Computed values

[SCAN+rVV10] Al4N2PAs [I-4]: cell volume = 238.5 Å³, number of formula units Z = 2
[r²SCAN] Ba2AlGe2 [Ibam]: cell volume = 643.4 Å³, number of formula units Z = 4, volume per atom = 32.17 Å³
[r²SCAN] CuMoRh2 [I-4m2]: cell volume (8 atoms) = 108.8 Å³, volume per atom = 13.60 Å³
[HSE06] Cd2Sn2SbP3 [C2]: cell volume = 441.1 Å³, number of atoms in the cell = 16, volume per atom = 27.57 Å³